Crystal	Symmetry	Functional	Volume of the unit cell (6 atoms) [Å³]
RhPaP	P63/mmc	r2SCAN+rVV10	109.1